Simulation summary

| formula | space group | case | expt. | theory | remark | result |
|---|---|---|---|---|---|---|
| Ga2Ru2Mg | P4/mbm, tetragonal | - | - | r2SCAN | - | avg. Bader charge (Mg) 1.61 e; avg. Bader charge (Ru) -0.89 e; avg. Bader charge (Ga) 0.09 e |
| Nb3SBr7 | P3m1, trigonal | - | - | r2SCAN | signs depend on the cell's orientation | second-order nonlinear coefficient d33 -152 pm/V; second-order nonlinear coefficient d31 18.4 pm/V; second-order nonlinear coefficient d22 -1.04 pm/V |
| Pd2Ni2TiHf2As4 | Pm, monoclinic | - | - | r2SCAN | - | Bader volume averaged over Hf sites 13.5 Å3; Bader volume averaged over Ti sites 10.4 Å3; Bader volume averaged over Ni sites 12.9 Å3; Bader volume averaged over Pd sites 18.6 Å3; Bader volume averaged over As sites 20.5 Å3 |
| non-crystalline GeSb2Te4 | - | - | - | r²SCAN+rVV10 | a learned potential made the glass; this method failed its lab check; its conductivities tend to be low | κ_AF(600 K) 0.168 W m-1 K-1 |
| Sc2Sb | P4/nmm | - | - | r2SCAN | - | imaginary part of the interband dielectric function at 3 eV 12; imaginary part of the interband dielectric function at 5 eV 8.2 |
| rubidium hexafluoronickelate(IV) | Fm-3m, cubic | free carriers (electrons) | - | HSE06 + SOC | - | Seebeck coefficient at 600 K and a carrier concentration of 1e+18 cm⁻³ -798 μV/K; Seebeck coefficient at 600 K and a carrier concentration of 1e+19 cm⁻³ -599 μV/K; Seebeck coefficient at 600 K and a carrier concentration of 1e+20 cm⁻³ -401 μV/K; Seebeck coefficient at 600 K and a carrier concentration of 1e+21 cm⁻³ -204 μV/K |
| TiZrS6 | Pm, monoclinic | - | - | r²SCAN+rVV10 and r²SCAN | signs depend on the cell's orientation | piezoelectric coefficient e11 0.02 C m⁻²; piezoelectric coefficient e12 0.00 C m⁻²; piezoelectric coefficient e13 0.00 C m⁻²; piezoelectric coefficient e15 -0.01 C m⁻²; piezoelectric coefficient e24 0.05 C m⁻²; piezoelectric coefficient e26 0.01 C m⁻² |
| AlScGa2O6 | C2/m, monoclinic | - | - | PBEsol | - | m_h* (harmonic average over directions) 1.082 mₑ |
| double perovskite OsSm2LiO6 | - | 189Os Mössbauer spectrum | - | r2SCAN | - | Os IS (vs. 189Ir source) -0.22 mm/s |
| SnLiFrF6 | P312, trigonal | - | - | r²SCAN shifted to the HSE06 gap + SOC | - | long-wavelength index of refraction 1.43; electronic dielectric constant 2.04; refractive index at 589 nm 1.44; birefringence in the long-wavelength limit 0.004; double refraction for 589 nm light 0.004; V-number 79 |
| Ru(0001) bonded to anatase-type TiO2(101) | - | - | Ru on TiO2 (rutile): Schottky barrier for electrons = 0.1 eV (n-type, in air) | r²SCAN+rVV10 with HSE06 band edges | - | n-SBH 0.23 eV |
| Mn2CaF6 | P42/mnm, tetragonal | - | - | r²SCAN+U | - | average Ca vibrational frequency ω_av 238 cm-1; average Mn vibrational frequency ω_av 199 cm-1; average F vibrational frequency ω_av 255 cm-1 |